Y6In2O in Fm-3m
functional: r2SCAN meta-GGA
lowest optical phonon frequency at Γ (imaginary shown as negative): 57.58 1/cm
average linear CTE at 300 K: 11.78 ppm/K
overall Grueneisen parameter (T = 300 K): 1.415
Cp(300 K): 224.37 J/(mol K)
entropy (298.15 K): 357.30 J/(mol K)

CaCoFeGe₂ in #119
functional: PBEsol+DMFT
electronic specific heat coefficient Cel/T: 12.775 mJ/(mol K²)

K₃Ba₂CeO₆ in #12
functional: r2SCAN meta-GGA
energy above the convex hull: 55 meV/atom
cohesive energy Ec: 4.69 eV/atom
D(EF): 0.89 per eV per atom
γ_band: 25.2 mJ/(mol K²)
calculated density: 4.45 g/cm^3

Mg2MnSnO6 in R3
functional: r²SCAN+U
vibrational contribution to the entropy at 50 K: 4 J/(mol K)
vibrational contribution to the entropy at 100 K: 22 J/(mol K)
vibrational contribution to the entropy at 200 K: 85 J/(mol K)
vibrational contribution to the entropy at 298 K: 148 J/(mol K)
vibrational contribution to the entropy at 600 K: 294 J/(mol K)
vibrational contribution to the entropy at 1000 K: 415 J/(mol K)

NdNiAl in #189
functional: r2SCAN meta-GGA
CV,m at 50 K: 24.9 J/(mol K)
CV,m at 100 K: 49.8 J/(mol K)
CV,m at 200 K: 66.3 J/(mol K)
CV,m at 298 K: 70.8 J/(mol K)
CV,m at 600 K: 73.8 J/(mol K)
CV,m at 1000 K: 74.4 J/(mol K)

Hf₃Pd₂Al₃ in #189, uniaxial strain ε = -3% along [11̄00]
functional: PBEsol+DMFT
electronic specific heat coefficient Cel/T: 10.848 mJ/(mol K²)

RbCu₂Ga₃O₆ in #166
functional: r²SCAN, quasi-harmonic to first order, at constant pressure, with the electrons' part, if any
r2SCAN-calculated heat capacity Cp at 300 K: 241 J/(mol K)

Ti₃TaN₄ in #221
functional: r2SCAN meta-GGA
energy above the convex hull: 64 meV/atom
cohesive energy Ec: 6.88 eV/atom
D(EF): 0.42 per eV per atom
γ_band: 8.00 mJ/(mol K²)
calculated density: 8.06 g/cm^3
formation energy with SOC: -1.730 eV/atom

Sc₄Pd₂Al in #166
functional: r2SCAN meta-GGA
energy above the convex hull: 88 meV/atom
cohesive energy Ec: 4.59 eV/atom
D(EF): 0.86 per eV per atom
γ_band: 14.28 mJ/(mol K²)
calculated density: 4.98 g/cm^3

SrMg₂Ag₂In in #164
functional: r2SCAN meta-GGA
energy above the convex hull: 118 meV/atom
cohesive energy Ec: 2.44 eV/atom
D(EF): 0.41 per eV per atom
γ_band: 5.88 mJ/(mol K²)
calculated density: 5.35 g/cm^3

Pd2Pt5Ga in Pbam
functional: r2SCAN meta-GGA
energy above the convex hull: 12 meV/atom
cohesive energy Ec: 5.18 eV/atom
D(EF): 1.01 per eV per atom
γ_band: 19.12 mJ/(mol K²)
calculated density: 17.38 g/cm^3
formation energy with SOC: -0.239 eV/atom

beta-GeSe₂ in #14
functional: r²SCAN+rVV10
vibrational contribution to the entropy at 50 K: 21.9 J/(mol K)
vibrational contribution to the entropy at 100 K: 48.6 J/(mol K)
vibrational contribution to the entropy at 200 K: 88.5 J/(mol K)
vibrational contribution to the entropy at 298 K: 115.5 J/(mol K)
vibrational contribution to the entropy at 600 K: 166.2 J/(mol K)
vibrational contribution to the entropy at 1000 K: 204.0 J/(mol K)
measured: GeSe2 (phase not stated): standard entropy = 115.4 J/(mol K) (298.15 K, adiabatic calorimetry)

LaPd₂Ga in #166
functional: PBEsol+DMFT
electronic specific heat coefficient Cel/T: 5.124 mJ/(mol K²)

Sr₂TeI₂ in #164
functional: r²SCAN+rVV10
CV,m at 50 K: 75.5 J/(mol K)
CV,m at 100 K: 107.5 J/(mol K)
CV,m at 200 K: 120.0 J/(mol K)
CV,m at 298 K: 122.5 J/(mol K)
CV,m at 600 K: 124.0 J/(mol K)
CV,m at 1000 K: 124.5 J/(mol K)

Ca₂Ir₂Ge in #15
functional: r2SCAN meta-GGA
energy above the convex hull: 0.0 meV/atom
cohesive energy Ec: 5.17 eV/atom
D(EF): 0.18 per eV per atom
γ_band: 2.15 mJ/(mol K²)
calculated density: 8.60 g/cm^3
formation energy with SOC: -0.693 eV/atom

Ti₄CAs₂N in #164
functional: r2SCAN meta-GGA
energy above the convex hull: 60 meV/atom
cohesive energy Ec: 5.83 eV/atom
D(EF): 0.50 per eV per atom
γ_band: 9.36 mJ/(mol K²)
calculated density: 5.85 g/cm^3

amorphous La60Zr40 oxynitride with 10% N
functional: r²SCAN+rVV10
remark: a learned potential made the glass
S_vib(300 K): 2.84 k_B per atom
vibrational zero-point energy: 56.1 meV/atom

Mg₃Ta₆O₁₁ in #164
functional: r2SCAN meta-GGA
vibrational contribution to the entropy at 50 K: 16 J/(mol K)
vibrational contribution to the entropy at 100 K: 72 J/(mol K)
vibrational contribution to the entropy at 200 K: 220 J/(mol K)
vibrational contribution to the entropy at 298 K: 358 J/(mol K)
vibrational contribution to the entropy at 600 K: 660 J/(mol K)
vibrational contribution to the entropy at 1000 K: 902 J/(mol K)

MgHfPt₂Al₂ in #164
functional: r2SCAN meta-GGA
energy above the convex hull: 80 meV/atom
cohesive energy Ec: 5.37 eV/atom
D(EF): 0.41 per eV per atom
γ_band: 5.76 mJ/(mol K²)
calculated density: 10.84 g/cm^3
formation energy with SOC: -0.931 eV/atom

SrPd₃Al₂ in #191
functional: r2SCAN meta-GGA
energy above the convex hull: 0.0 meV/atom
cohesive energy Ec: 4.40 eV/atom
D(EF): 0.22 per eV per atom
γ_band: 3.12 mJ/(mol K²)
calculated density: 6.91 g/cm^3

CoAg₅Al in #107
functional: PBEsol+DMFT
electronic specific heat coefficient Cel/T: 83.51 mJ/(mol K²)

amorphous Si₀.₅₄Al₀.₂₈Ge₀.₁₈O₁.₈₆
functional: r²SCAN+rVV10
remark: a learned potential made the glass
S_vib(300 K): 1.83 k_B per atom
vibrational zero-point energy: 96.3 meV/atom

MgP4 in P21/c
functional: r2SCAN meta-GGA
CV,m at 50 K: 15.5 J/(mol K)
CV,m at 100 K: 46.5 J/(mol K)
CV,m at 200 K: 87.5 J/(mol K)
CV,m at 298 K: 104.5 J/(mol K)
CV,m at 600 K: 119.0 J/(mol K)
CV,m at 1000 K: 122.5 J/(mol K)

Sr₂Ni₂Sn₂N in #12
functional: r2SCAN meta-GGA
energy above the convex hull: 8 meV/atom
cohesive energy Ec: 4.02 eV/atom
D(EF): 0.46 per eV per atom
γ_band: 7.56 mJ/(mol K²)
calculated density: 5.97 g/cm^3
formation energy with SOC: -0.565 eV/atom

Ti₄GaCN₂ in #194
functional: r2SCAN meta-GGA
energy above the convex hull: 11 meV/atom
cohesive energy Ec: 6.25 eV/atom
D(EF): 0.50 per eV per atom
γ_band: 9.44 mJ/(mol K²)
calculated density: 5.50 g/cm^3

Sr₂STe in #166
functional: PET-OMAD-S (machine-learned potential)
lowest optical phonon frequency at Γ (imaginary shown as negative): 98.54 1/cm
average linear CTE at 300 K: 12.17 ppm/K
linear thermal expansion coefficient perpendicular to the c axis at 300 K: 10.86 ppm/K
CTE ∥ c at 300 K: 14.79 ppm/K
overall Grueneisen parameter (T = 300 K): 1.257
Cp(300 K): 97.80 J/(mol K)

TiZrB4 in P6/mmm
functional: GGA-PBEsol
entropy (298.15 K): 62.76 J/(mol K)

Sn₂BiF in #11
functional: PET-MAD, harmonic, at constant volume, on a structure that the potential relaxed and DFT didn't
constant-volume heat capacity CV at 298 K (MLIP, harmonic approximation): 96.0 J/(mol K)

MgPdIn₃ in #14
functional: r2SCAN meta-GGA
energy above the convex hull: 27 meV/atom
cohesive energy Ec: 2.93 eV/atom
D(EF): 0.39 per eV per atom
γ_band: 4.60 mJ/(mol K²)
calculated density: 7.48 g/cm^3

VPt₇Ge₂ in #139
functional: r2SCAN meta-GGA
energy above the convex hull: 21 meV/atom
cohesive energy Ec: 5.69 eV/atom
D(EF): 0.50 per eV per atom
γ_band: 11.7 mJ/(mol K²)
calculated density: 16.3 g/cm^3
formation energy with SOC: -0.437 eV/atom

Lu₂Fe₁₇ in #166
functional: PBEsol+DMFT
electronic specific heat coefficient Cel/T: 293.4 mJ/(mol K²)

Nd5Bi3 in P63/mcm
functional: r²SCAN+rVV10
remark: 4f levels left out
energy above the convex hull: 0.0 meV/atom
D(EF): 0.81 per eV per atom
γ_band: 15.28 mJ/(mol K²)
calculated density: 8.86 g/cm^3
formation energy with SOC: -0.945 eV/atom